Simulation summary

[r2SCAN] Sr4RhNbO8 (space group Cmmm): B0 = 141 GPa